* NiRbI3 (P63/mmc): r2SCAN+rVV10 unit-cell volume (Z = 2) 353.0 Å³
* Hg4STe2Se (Cm): r2SCAN volume of the unit cell 503.8 Å³, number of atoms in the cell 16, volume per atom 31.49 Å³
* W2NdRbO8 (C2/c): r2SCAN cell volume (48 atoms) 674.9 Å³
* Mn2CdCl6 (P-31m): r2SCAN+U+rVV10 conventional cell volume (Z = 1) 211.2 Å³
* monoclinic GaAlO3: AM05 conventional cell volume 204.2 Å³, number of formula units Z 4, volume per atom 10.21 Å³
* FeMoV2 (Fm-3m): BLYP unit-cell volume 217.3 Å³, number of formula units Z 4, volume per atom 13.58 Å³
* CdGeN2 (cadmium germanium nitride) (I-42d): PBEsol unit cell volume (16 atoms) 208.3 Å³, volume per atom 13.02 Å³
* RhGe2 (Fm-3m): AM05 volume of the unit cell 200.9 Å³, number of formula units Z 4
* PdTeO3 (P21/m): rVV10 volume of the unit cell 156.8 Å³, number of atoms in the cell 10, volume per atom 15.68 Å³
* Co2LaB3 (I4/mmm): r2SCAN unit cell volume 148.2 Å³, number of formula units Z 2
* BaSrSn4O6 (Amm2): SCAN unit cell volume 471.4 Å³, number of formula units Z 2, volume per atom 19.64 Å³
* AlBe2CuS4 (Pmn21): r2SCAN volume of the conventional unit cell (16 atoms) 261.8 Å³, volume per atom 16.36 Å³